Computed values

According to r²SCAN + SOC, Zn2PO5H in Pnnm has a r2SCAN gap with the coupling of 3.78 eV.

At the r2SCAN level, Zn2AuPt in Pmmm shows a bulk modulus of 164 GPa.

According to r2SCAN, C14 Laves phase Tc2Zr has a mean Bader basin volume (Zr) of 13.9 Å³ and a mean Bader basin volume (Tc) of 18.5 Å³.

According to r²SCAN with HSE06 band edges, interstitial O in Sr(NO3)2 in Pa-3 has a zero phonon line (hole capture at charge -1) of 3.71 eV and a relaxation energy (hole capture at charge -1) of 2.93 eV.

At the r²SCAN+rVV10 level, LiBa2GeH in P21/m shows an electron density of states mass of 1.6 m_e, an effective density of conduction states at 300 K of 5.3e+19 per cm³, a distance to the next conduction band of 0.32 eV, a hole mass of 0.76 m_e, a hole density of states mass of 1.1 m_e and an effective density of valence states at 300 K of 2.8e+19 per cm³.

According to HSE06, LiEr2S2O8F3 in Pbcn (remark: 4f levels left out) has a computed band gap of 8.2 eV.

According to r2SCAN, Co5Fe4 in I4/mmm has a largest atomic moment of 3.08 μB, a magnetisation of 2.38 T, a size of the spin polarisation at Fermi level of 19 % and a lead of parallel spins over the best other order of 71 meV per magnetic atom.

At the r²SCAN+rVV10 level, wurtsalt ZrZnN2 in P3m1 shows a bulk modulus of 197 GPa.

At the r²SCAN+rVV10 level, MnTe2 in R-3m shows a wavelength (dip in reflectance) of 580 nm and a reflectance (dip in reflectance) of 43 %.

At the r2SCAN level, CoSi3P3 in P21 (for T = 600 K) shows a median free path (heat carriers) of 68 nm, a median speed (heat carriers) of 4.5 km/s and a median lifetime (heat carriers) of 13 ps.

At the HSE06 level, the (20-1) surface of Li2Ti6O13 in C2/m (ending in Li (out of LiO) over O, O (out of LiO) and Ti, from the bulk band edges) shows a surface electron affinity of 2.4 eV.

At the r2SCAN level, Au4Cs in Fmmm shows a ratio of the second-greatest to the greatest of the three principal plasma energies of 0.94, a share of sunlight that a flat surface absorbs of 45 %, a transmittance of daylight through a film 10 nm thick of 66 %, a plasmonic quality −ε1/ε2 at 633 nm of 1.01, a reflectance at 633 nm of 51 % and a contrast of the reflectance between polarisations at 633 nm of 61 points.

According to TASK, IrCo3Ti4Sb4 in P-43m has a median energy of the optical transitions of 3.415 eV.

At the r2SCAN level, Zn2Ba2Sb2O in P63/mmc shows a lattice thermal conductivity along a at 300 K by the Boltzmann equation in r2SCAN of 3.19 W/(m K), a lattice thermal conductivity along b at 300 K by the Boltzmann equation in r2SCAN of 3.19 W/(m K), a lattice thermal conductivity along c at 300 K by the Boltzmann equation in r2SCAN of 2.32 W/(m K), a free path beyond which half of the heat is carried at 300 K by the Boltzmann equation in r2SCAN of 19.7 nm, a mean lattice thermal conductivity with one isotope of each element at 300 K by the Boltzmann equation in r2SCAN of 2.94 W/(m K) and a share of the heat-carrying phonons' scattering that is by four-phonon collisions at 300 K by the Boltzmann equation in r2SCAN of 7.5 %.

According to r²SCAN+U, CrO2 in Pnma has a largest atomic moment of 1.88 μB, a magnetisation of 0.75 T, a size of the spin polarisation at Fermi level of 100 % and a lead of parallel spins over the best other order of 68 meV per magnetic atom. Experimentally, CrO2 (P42/mnm) has a saturation magnetisation of 0.647 T (298 K).

At the r2SCAN level, RhMgCuO4 in Imma shows an elastic constant (C11) of 256 GPa, an elastic constant (C12) of 113 GPa, an elastic constant (C13) of 148 GPa, an elastic constant (C22) of 289 GPa, an elastic constant (C23) of 151 GPa and an elastic constant (C33) of 217 GPa.

According to r²SCAN+rVV10, CuGa2AsTe2 in Cmc21 has a bulk modulus of 58 GPa.

At the r²SCAN+rVV10 level, lithium phosphide (0001)/yttrium oxyfluoride (0001) shows a work of separation of 0.51 J/m², a shortest distance across of 1.94 Å and an interface dipole of 0.07 eV.

At the r2SCAN level, PtNd in Cmcm (remark: 4f moments left out) shows a net magnetic moment of 0.0 μB/atom.

According to r²SCAN+rVV10, Y4O5 in P2 (remark: the magnetic order is undecided) has a net magnetic moment of 0.0 μB/atom.

According to r2SCAN, the pentatungsten trisilicide/silicon (111) contact, with La segregation has an interface energy of 0.91 J/m².

According to r²SCAN with HSE06 band edges, a H_{i} center in Ta4Ba5O15 in P-3m1 (optimal growth conditions for forming the defect) has a formation energy with Fermi level in mid gap of -0.05 eV.

According to r2SCAN, TaLiNaCsS4 in I-4 (under 2 GPa) has a lowest optical phonon at the zone centre (negative if imaginary) of 52.26 cm⁻¹, a mean electronic relative permittivity of 4.005, a long-wavelength refractive index (mean over directions) of 2.001 and a birefringence (extraordinary less ordinary index) of 0.040.

At the r²SCAN+rVV10 with HSE06 band edges level, a Mg_{Cu} center in TaCuRb2Se4 in Fddd shows a unpaired electrons (charge +1) of 0.00, a unpaired electrons (charge 0) of 1 and a unpaired electrons (charge -1) of 2.